DFT results

Within SevenNet-l3i5 (machine-learned potential), IrCo3GeSi3 (R3) is found to have a unit cell volume (hexagonal axes, Z = 3) of 288.0 Å³.